We ran r²SCAN on CuSi2 in Fm-3m and found that its cell volume (Z = 4) is 176.6 Å³.
We ran PET-OMat-S (machine-learned potential) on InGa2P2Sb in Cm and found that its cell volume (Z = 4) is 617.4 Å³ and its volume per atom is 25.73 Å³.
When InSCl in R3m, #160 is calculated with r²SCAN+rVV10, the cell volume (hexagonal axes, Z = 3) is 221.0 Å³.
We ran r²SCAN+rVV10 on calcium lanthanum yttrium telluride (CaLaY$_{2}$Te$_{4}$) in P2/m, #10 and found that its cell volume (8 atoms) is 245.8 Å³.
We ran PET-OMat-S (machine-learned potential) on A15 V$_{3}$Sb and found that its cell volume is 120.1 Å³, its number of atoms in the cell is 8 and its volume per atom is 15.01 Å³.
We ran mBEEF on TaZrMo2P4 in Pmm2 and found that its cell volume is 123.5 Å³ and its number of atoms in the cell is 8.
We ran r²SCAN on intermetallic CaLiIn$_{5}$ in P4/mmm, #123 and found that its cell volume is 172.4 Å³ and its number of atoms in the cell is 7.
When Nb₂SSeTe₂ in P3m1, No. 156 is calculated with rVV10, the cell volume is 299.4 Å³ and the number of formula units Z is 2.
When Sr$_{2}$MnN$_{2}$O$_{8}$ in C2/m, #12 is calculated with PBEsol, the cell volume is 341.7 Å³, the number of formula units Z is 2 and the volume per atom is 13.14 Å³.
We ran PBEsol on Sc2PAs in R-3m and found that its cell volume (hexagonal axes, 12 atoms) is 227.7 Å³.
When intermetallic HfV$_{2}$Ag$_{2}$ in Cmcm, #63 is calculated with MACE-MPA-0 (machine-learned potential), the cell volume is 338.8 Å³, the number of atoms in the cell is 20 and the volume per atom is 16.94 Å³.
When uranium rhodium platinum silicide (URhPtSi$_{2}$) in P4/nmm, #129 is calculated with r²SCAN, the cell volume is 170.4 Å³ and the number of formula units Z is 2.
When palladium tin germanide (PdSnGe) in P2$_{1}$/m, #11 is calculated with r²SCAN, the cell volume is 246.5 Å³ and the number of formula units Z is 4.
We ran r²SCAN on rubidium dititanate in C2/m, #12 and found that its cell volume is 298.8 Å³, its number of atoms in the cell is 18 and its volume per atom is 16.60 Å³.
We ran r²SCAN+rVV10 on alpha-Cs3Sb2Cl9 in P-3m1 and found that its cell volume is 449.3 Å³ and its number of atoms in the cell is 14.
When zinc cadmium mercury sulfide (Zn$_{3}$CdHg$_{2}$S$_{6}$) in P1, #1 is calculated with HSE06, the cell volume is 272.1 Å³, the number of atoms in the cell is 12 and the volume per atom is 22.68 Å³.